Meep, on r2SCAN with the gap of HSE06 predicts that triclinic Li4TeO5 (P-1) has a metalens zone efficiency at 532 nm of 16.7 %.